Simulation summary

Crystal, Symmetry, System, Method, Remark, Result
BaSrAg2Sb2Se6, #6, -, WC, doubtful: it includes the strain energy of another functional's geometry, formation energy -0.80 eV per atom
Ag2HgSiS4(120), #31, "Ag termination above S, Hg (out of HgS), S (out of HgS) and S, from the bulk band edges", DFT-HSE06, -, surface electron affinity 4.29 eV